K₂BeS₂O₈ (P3, trigonal) | HSE06 | total magnetic moment 0.00 μB/formula unit